DFT results

orthorhombic Y2TiO5 (Pnma), 600 K / r2SCAN / lattice contribution to the thermal conductivity: 4.2 W/mK / lattice thermal conductivity κ_pure of isotopically pure material: 4.2 W/mK / polycrystalline lattice thermal conductivity (100 nm grain size): 3.1 W/mK / lattice thermal diffusivity: 1.4 mm²/s / isochoric heat capacity Cv: 2.87 MJ/(m³ K) / heat-capacity-weighted anharmonic phonon linewidth as a percentage of frequency: 4.4
Ca2Sn3O8 (P63mc) / r2SCAN / theoretical minimum vertical gap between the valence and conduction bands: 2.87 eV / theoretical band gap with SOC: 2.84 eV
rhombohedral SrB2Se4 (R-3) / r2SCAN+rVV10 / per-atom electron population of the occupied B(2p) states: 2.3 / per-atom electron population of the occupied Se(4p) states: 4.5 / band center ε_4p − E_VBM of occupied Se states: -2.14 eV
tetragonal YBi(PO4)2 (I-4m2), F_O, 8i site, fractional coordinates 0.17, 0, 0.66, growth regime where this defect forms most readily / r2SCAN with HSE06 band edges (remark: further charges may be stable) / defect formation energy ΔH_D,q (q = +1, E_F = E_V): -2.16 eV / defect formation energy ΔH_D,q (q = 0, E_F = E_V): 2.44 eV / defect formation energy ΔH_D,q (q = -1, E_F = E_V): 5.93 eV